First-principles data

## BiZn2VO6 in P-1, zinc-on-bismuth antisite defect, in the growth that favours it most
r2SCAN with HSE06 band edges results
formation energy in the +1 charge state with the Fermi level at the valence band maximum: 2.10 eV
formation energy in the 0 charge state with the Fermi level at the valence band maximum: 2.19 eV
formation energy in the -1 charge state with the Fermi level at the valence band maximum: 3.43 eV

## Mg2SnGeN4 in Pmn2_1, nickel substitutional on tin, in equilibrium with the phases into which the crystal would decompose
r2SCAN with HSE06 band edges results
formation energy in the +2 charge state with the Fermi level at the valence band maximum: 2.58 eV
formation energy in the +1 charge state with the Fermi level at the valence band maximum: 2.90 eV
formation energy in the 0 charge state with the Fermi level at the valence band maximum: 3.55 eV
formation energy in the -1 charge state with the Fermi level at the valence band maximum: 5.00 eV
formation energy in the -2 charge state with the Fermi level at the valence band maximum: 8.02 eV

## Li2CdSnS4 in Pmn2_1, aluminum substitutional on tin, in the growth that favours it most
r2SCAN with HSE06 band edges results
formation energy in the +1 charge state with the Fermi level at the valence band maximum: 0.26 eV
formation energy in the 0 charge state with the Fermi level at the valence band maximum: 1.06 eV
formation energy in the -1 charge state with the Fermi level at the valence band maximum: 2.05 eV

## 2H delafossite CuInO2, vacant copper site, in the growth that favours it most
r2SCAN with HSE06 band edges results
formation energy in the 0 charge state with the Fermi level at the valence band maximum: 2.03 eV
formation energy in the -1 charge state with the Fermi level at the valence band maximum: 2.13 eV